Crystal, Space group, Theory, Result
Cs4SnF6, Cm, r²SCAN+rVV10, unit cell volume 530.6 Å³; number of atoms in the cell 22
Nb6PdGa, Pm-3, PET-OMat-S (machine-learned potential), unit cell volume (8 atoms) 140.5 Å³; volume per atom 17.56 Å³